Simulation summary

We ran r2SCAN+rVV10 on CeZr₃Sb (P4/nmm) (remark: the magnetic order is undecided) and found that its total magnetic moment is 0.00 μB/formula unit.

When CuSbSe2 (Cmc21) is calculated with r²SCAN, the total magnetic moment is 0.00 μB/formula unit.

We ran r2SCAN+rVV10 on Ba₂MnO₃ (Immm) (remark: another spin order may be lower) and found that its total magnetic moment is 3.35 μB/formula unit.

When ZnAl₃SiN₅ (P222₁) is calculated with r²SCAN, the total magnetic moment is 0.00 μB/formula unit.

When HgIn2Te (R-3m) is calculated with r2SCAN+rVV10, the total magnetic moment is 0.00 μB/formula unit.

We ran LDA+U on CaMn₃SiGe₃O₁₂ (R3̄) (remark: not the ground state) and found that its total magnetic moment is 15.0 μB/formula unit.

When hexagonal MnPtGa is calculated with r2SCAN+D4, the total magnetic moment is 4.05 μB/formula unit.

When Ta11NiSi24 (C2) is calculated with r²SCAN, the total magnetic moment is 0.00 μB/formula unit.

When BaRhPd₄As₃ (Cmcm) is calculated with GGA-PBE, the total magnetic moment is 0.00 μB/formula unit.

When Y3TiSb5 (P63/mcm) is calculated with r2SCAN+rVV10, the total magnetic moment is 0.00 μB/formula unit.

We ran r²SCAN on Gd2NH3 (Pn-3m) and found that its total magnetic moment is 0.00 μB/formula unit.

We ran r²SCAN on Rh₂TiIn (C2/m) and found that its total magnetic moment is 0.00 μB/formula unit.

When YBr (C2/m) is calculated with r2SCAN+D4, the total magnetic moment is 0.3 μB/formula unit.

When Sc₁₂V₈C₁₉ (R3m) is calculated with r²SCAN (remark: the magnetic order is undecided), the total magnetic moment is 0.64 μB/formula unit.

When RbCoF₆ (R3̄m) is calculated with GGA-PBEsol (remark: another spin order may be lower), the total magnetic moment is 2.0 μB/formula unit.

We ran r²SCAN on LiCuO₂ (P2₁/c) and found that its total magnetic moment is 0.00 μB/formula unit.

When Li₂NiIr₂Zn (Amm2) is calculated with r²SCAN, the total magnetic moment is 0.00 μB/formula unit.

We ran BEEF-vdW on MnFe2PdNi2 (Pmmm) and found that its total magnetic moment is 0.00 μB/formula unit.

We ran r2SCAN+rVV10 on Na3SbO4 (P2/c) and found that its total magnetic moment is 0.00 μB/formula unit.

When Fe₂Pd₅Au₅ (C2/m) is calculated with r²SCAN, the total magnetic moment is 0.00 μB/formula unit.

We ran r2SCAN+rVV10 on Li₂Sr₃CuP₃ (P6̄2m) and found that its total magnetic moment is 0.00 μB/formula unit.

We ran r2SCAN+rVV10 on HgZnGeSe₄ (I4̄) and found that its total magnetic moment is 0.00 μB/formula unit.

We ran r2SCAN+rVV10 on Sr₂AgAuP₂ (Pmma) and found that its total magnetic moment is 0.00 μB/formula unit.

When Ca₂Ti₂As₂OCl₂ (I4/mmm) is calculated with MS-B86bl (remark: another spin order may be lower), the total magnetic moment is 1.31 μB/formula unit.

When Mn₄GaAlN₂ (P6̄m2) is calculated with HSE06 (remark: another spin order may be lower), the total magnetic moment is 12.21 μB/formula unit.

We ran r2SCAN+U on Cu2MoO4 (I41/amd) and found that its total magnetic moment is 0.00 μB/formula unit.

When Ba₂Cu₅F₁₄ (C2/c) is calculated with r²SCAN, the total magnetic moment is 0.00 μB/formula unit.

We ran r²SCAN on Mo₂Ni₃Si Laves phase and found that its total magnetic moment is 1.45 μB/formula unit.

We ran GGA-PBEsol on CsPd2P2 (I4/mmm) and found that its total magnetic moment is 0.00 μB/formula unit.

We ran r2SCAN+rVV10 on Ru₂Ir₃Sb₅Te₅ (Pc) and found that its total magnetic moment is 0.00 μB/formula unit.

When RbNa(NO3)2 (R3m) is calculated with r²SCAN, the total magnetic moment is 0.00 μB/formula unit.

We ran r²SCAN on Ca₆Co₂Sn₇ (C2/m) and found that its total magnetic moment is 0.00 μB/formula unit.